| crystal | symmetry | functional | result |
|---|---|---|---|
| Cd₂ILa₃ | P4/mmm | DFT (PBE) | conventional cell volume (6 atoms) 186.7 Å³ |
| CdI₄Nb | C2/m | DFT-LDA | volume of the conventional unit cell (12 atoms) 375.2 Å³; volume per atom 31.26 Å³ |
| Mg₂SSeTe₂Zn₂ | Pm | DFT (PBEsol) | volume of the conventional unit cell 210.6 Å³; number of formula units Z 1; volume per atom 26.33 Å³ |
| AuCs₂CuO₂ | C2/m | MACE-MPA-0 (machine-learned potential) | volume of the conventional unit cell (12 atoms) 349.1 Å³ |